Q: What does r²SCAN + spin-orbit coupling give for Cu2SiS3 (Imm2) (remark: The undoped crystal's own electrons and holes change the coefficient by 10 μV/K or more up to 10¹⁹ per cm³ at 600 K and up to 10²⁰ at 900 K, and the second set's often at heavier doping and lower temperature too. Those values, of which some even have their sign reversed, hang on the gap, and on giving electrons and holes the same relaxation time. r2SCAN usually makes a gap too narrow. HSE06 gives these bands a gap of 1.14 eV)?
A: The undoped Seebeck coefficient (300 K) is -286 μV/K, the undoped Seebeck coefficient (600 K) is -170 μV/K and the undoped Seebeck coefficient (900 K) is -149 μV/K.

Q: What does HSE06 + spin-orbit coupling give for Ca3PbH2 (Cmcm)?
A: The undoped Seebeck coefficient (a, 300 K) is 383 μV/K, the undoped Seebeck coefficient (a, 600 K) is 219 μV/K, the undoped Seebeck coefficient (a, 900 K) is 118 μV/K, the undoped Seebeck coefficient (b, 300 K) is -274 μV/K, the undoped Seebeck coefficient (b, 600 K) is -200 μV/K and the undoped Seebeck coefficient (b, 900 K) is -165 μV/K.

Task: estimate the HSE06 + spin-orbit coupling result for Zn4Te3Se (P-43m).
Answer: undoped Seebeck coefficient (900 K) -515 μV/K

Task: estimate the r²SCAN + spin-orbit coupling result for RhSi (P21/c) (remark: The undoped crystal's own electrons and holes change the coefficient by 10 μV/K or more up to 10²⁰ per cm³ at 300 K, up to 10²¹ at 600 K and up to 10²¹ at 900 K, and the second set's often at heavier doping and lower temperature too. Those values, of which some even have their sign reversed, hang on the overlap, and on giving electrons and holes the same relaxation time. HSE06 gives these bands no gap).
Answer: undoped Seebeck coefficient (300 K) -4 μV/K, undoped Seebeck coefficient (600 K) -14 μV/K and undoped Seebeck coefficient (900 K) -20 μV/K

Task: estimate the HSE06 + spin-orbit coupling result for SrCaMg2Sn2 (P3m1).
Answer: undoped Seebeck coefficient (a, 300 K) -38 μV/K, undoped Seebeck coefficient (a, 600 K) -64 μV/K, undoped Seebeck coefficient (a, 900 K) -80 μV/K, undoped Seebeck coefficient (c, 300 K) 10 μV/K, undoped Seebeck coefficient (c, 600 K) 21 μV/K and undoped Seebeck coefficient (c, 900 K) 31 μV/K

Task: estimate the HSE06 + spin-orbit coupling result for Sr2MgAsP (Cmc21).
Answer: undoped Seebeck coefficient (a, 900 K) -473 μV/K and undoped Seebeck coefficient (c, 900 K) -465 μV/K

Q: What does r²SCAN + spin-orbit coupling give for SrTeSe2 (Pm) (remark: The undoped crystal's own electrons and holes change the coefficient by 10 μV/K or more up to 10¹⁸ per cm³ at 600 K and up to 10¹⁹ at 900 K, and the second set's often at heavier doping and lower temperature too. Those values, of which some even have their sign reversed, hang on the gap, and on giving electrons and holes the same relaxation time. r2SCAN usually makes a gap too narrow. HSE06 gives these bands a gap of 0.78 eV)?
A: The undoped Seebeck coefficient (third, 300 K) is -366 μV/K, the undoped Seebeck coefficient (third, 600 K) is -117 μV/K and the undoped Seebeck coefficient (third, 900 K) is -38 μV/K.

Task: estimate the r²SCAN + spin-orbit coupling result for Mg2CdZn2Te5 (I-4m2).
Answer: undoped Seebeck coefficient (900 K) -657 μV/K

Task: estimate the r²SCAN + spin-orbit coupling result for NaSnP (P63mc) (remark: The undoped crystal's own electrons and holes change the coefficient by 10 μV/K or more up to 10¹⁹ per cm³ at 900 K, and the second set's often at heavier doping and lower temperature too. Those values hang on the gap, and on giving electrons and holes the same relaxation time. r2SCAN usually makes a gap too narrow. HSE06 gives these bands a gap of 1.04 eV).
Answer: undoped Seebeck coefficient (a, 600 K) -713 μV/K, undoped Seebeck coefficient (a, 900 K) -500 μV/K, undoped Seebeck coefficient (c, 600 K) 420 μV/K and undoped Seebeck coefficient (c, 900 K) 291 μV/K

Task: estimate the r²SCAN + spin-orbit coupling result for Ge2As2Te5 (P-3m1) (remark: The undoped crystal's own electrons and holes change the coefficient by 10 μV/K or more up to 10¹⁸ per cm³ at 300 K, up to 10¹⁹ at 600 K and up to 10²⁰ at 900 K, and the second set's often at heavier doping and lower temperature too. Those values hang on the gap, and on giving electrons and holes the same relaxation time. r2SCAN usually makes a gap too narrow. HSE06 gives these bands a gap of 0.37 eV).
Answer: undoped Seebeck coefficient (a, 300 K) -32 μV/K, undoped Seebeck coefficient (a, 600 K) -14 μV/K, undoped Seebeck coefficient (a, 900 K) -29 μV/K, undoped Seebeck coefficient (c, 300 K) 362 μV/K, undoped Seebeck coefficient (c, 600 K) 207 μV/K and undoped Seebeck coefficient (c, 900 K) 97 μV/K

Q: What does r²SCAN + spin-orbit coupling give for BaCa2Te3 (P-3m1)?
A: The undoped Seebeck coefficient (900 K) is -250 μV/K.

Task: estimate the HSE06 + spin-orbit coupling result for Cs2P3 (Fmmm).
Answer: undoped Seebeck coefficient (900 K) -51 μV/K

Task: estimate the r²SCAN + spin-orbit coupling result for BaMg2Bi2 (P-3m1) (remark: The undoped crystal's own electrons and holes change the coefficient by 10 μV/K or more up to 10¹⁸ per cm³ at 600 K and up to 10¹⁹ at 900 K, and the second set's often at heavier doping and lower temperature too. Those values hang on the gap, and on giving electrons and holes the same relaxation time. r2SCAN usually makes a gap too narrow. HSE06 gives these bands a gap of 0.50 eV).
Answer: undoped Seebeck coefficient (a, 600 K) -109 μV/K, undoped Seebeck coefficient (a, 900 K) -108 μV/K, undoped Seebeck coefficient (c, 300 K) 594 μV/K, undoped Seebeck coefficient (c, 600 K) 380 μV/K and undoped Seebeck coefficient (c, 900 K) 303 μV/K

Q: What does r²SCAN + spin-orbit coupling give for Ti2InC (P63/mmc) (remark: The undoped crystal's own electrons and holes change the coefficient by 10 μV/K or more up to 10²¹ per cm³ at 300 K, up to 10²¹ at 600 K and up to 10²¹ at 900 K, and the second set's often at heavier doping and lower temperature too. Those values hang on the overlap, and on giving electrons and holes the same relaxation time. r2SCAN can close a real gap. HSE06 gives these bands no gap)?
A: The undoped Seebeck coefficient (a, 300 K) is 8 μV/K, the undoped Seebeck coefficient (a, 600 K) is 16 μV/K, the undoped Seebeck coefficient (a, 900 K) is 23 μV/K, the undoped Seebeck coefficient (c, 600 K) is -15 μV/K and the undoped Seebeck coefficient (c, 900 K) is -23 μV/K.

Q: What does r²SCAN + spin-orbit coupling give for BaAu2 (P6/mmm) (remark: The undoped crystal's own electrons and holes change the coefficient by 10 μV/K or more up to 10²¹ per cm³ at 300 K, up to 10²¹ at 600 K and up to 10²¹ at 900 K, and the second set's often at heavier doping and lower temperature too. Those values, of which some even have their sign reversed, hang on the overlap, and on giving electrons and holes the same relaxation time. r2SCAN can close a real gap. HSE06 gives these bands no gap)?
A: The undoped Seebeck coefficient (300 K) is -7 μV/K, the undoped Seebeck coefficient (600 K) is -13 μV/K and the undoped Seebeck coefficient (900 K) is -17 μV/K.

Task: estimate the r²SCAN + spin-orbit coupling result for Ba2GeTe2Se2 (P21/m) (remark: The undoped crystal's own electrons and holes change the coefficient by 10 μV/K or more up to 10¹⁸ per cm³ at 900 K, and the second set's often at heavier doping and lower temperature too. Those values hang on the gap, and on giving electrons and holes the same relaxation time. r2SCAN usually makes a gap too narrow. HSE06 gives these bands a gap of 1.42 eV).
Answer: undoped Seebeck coefficient (best conducting, 600 K) 389 μV/K, undoped Seebeck coefficient (best conducting, 900 K) -504 μV/K, undoped Seebeck coefficient (second, 600 K) -637 μV/K, undoped Seebeck coefficient (second, 900 K) 266 μV/K, undoped Seebeck coefficient (third, 600 K) 836 μV/K and undoped Seebeck coefficient (third, 900 K) 527 μV/K

Q: What does r²SCAN + spin-orbit coupling give for Ba2TaO3N (Cmcm)?
A: The undoped Seebeck coefficient (a, 900 K) is -591 μV/K, the undoped Seebeck coefficient (b, 900 K) is -395 μV/K and the undoped Seebeck coefficient (c, 900 K) is -187 μV/K.

Q: What does HSE06 + spin-orbit coupling give for NaSrAs (P-62m)?
A: The undoped Seebeck coefficient (a, 900 K) is -814 μV/K and the undoped Seebeck coefficient (c, 900 K) is -471 μV/K.

Task: estimate the r²SCAN + spin-orbit coupling result for HgZnSe2 (Cm) (remark: The undoped crystal's own electrons and holes change the coefficient by 10 μV/K or more up to 10¹⁸ per cm³ at 600 K and up to 10¹⁹ at 900 K, and the second set's often at heavier doping and lower temperature too. Those values, of which some even have their sign reversed, hang on the gap, and on giving electrons and holes the same relaxation time. r2SCAN usually makes a gap too narrow. HSE06 gives these bands a gap of 0.84 eV).
Answer: undoped Seebeck coefficient (300 K) -435 μV/K, undoped Seebeck coefficient (600 K) -231 μV/K and undoped Seebeck coefficient (900 K) -159 μV/K

Q: What does HSE06 + spin-orbit coupling give for La3SnO6 (Cmc21)?
A: The undoped Seebeck coefficient (c, 300 K) is 0 μV/K and the undoped Seebeck coefficient (c, 600 K) is 1 μV/K.

Task: estimate the r²SCAN + spin-orbit coupling result for Pb2Te3 (C2/c) (remark: The undoped crystal's own electrons and holes change the coefficient by 10 μV/K or more up to 10¹⁸ per cm³ at 300 K, up to 10¹⁹ at 600 K and up to 10²⁰ at 900 K, and the second set's often at heavier doping and lower temperature too. Those values hang on the gap, and on giving electrons and holes the same relaxation time. r2SCAN usually makes a gap too narrow. HSE06 gives these bands a gap of 0.42 eV).
Answer: undoped Seebeck coefficient (third, 300 K) -304 μV/K, undoped Seebeck coefficient (third, 600 K) -127 μV/K and undoped Seebeck coefficient (third, 900 K) -58 μV/K

Task: estimate the r²SCAN + spin-orbit coupling result for Ag2PO3F (C2/c) (remark: The undoped crystal's own electrons and holes change the coefficient by 10 μV/K or more up to 10¹⁸ per cm³ at 900 K, and the second set's often at heavier doping and lower temperature too. Those values hang on the gap, and on giving electrons and holes the same relaxation time. r2SCAN usually makes a gap too narrow. HSE06 gives these bands a gap of 2.65 eV; The holes are so heavy that they may hop rather than move in bands, which the calculation assumes).
Answer: undoped Seebeck coefficient (best conducting, 900 K) -700 μV/K, undoped Seebeck coefficient (second, 900 K) -738 μV/K and undoped Seebeck coefficient (third, 900 K) -743 μV/K

Task: estimate the r²SCAN + spin-orbit coupling result for K2PtC2 (P-3m1) (remark: The undoped crystal's own electrons and holes change the coefficient by 10 μV/K or more up to 10¹⁸ per cm³ at 600 K and up to 10¹⁹ at 900 K, and the second set's often at heavier doping and lower temperature too. Those values hang on the gap, and on giving electrons and holes the same relaxation time. r2SCAN usually makes a gap too narrow. HSE06 gives these bands a gap of 1.32 eV).
Answer: undoped Seebeck coefficient (a, 600 K) -749 μV/K, undoped Seebeck coefficient (a, 900 K) -540 μV/K, undoped Seebeck coefficient (c, 600 K) 13 μV/K and undoped Seebeck coefficient (c, 900 K) 25 μV/K

Task: estimate the HSE06 + spin-orbit coupling result for Ge5Te4Se (I4/mmm).
Answer: undoped Seebeck coefficient (600 K) 180 μV/K and undoped Seebeck coefficient (900 K) 122 μV/K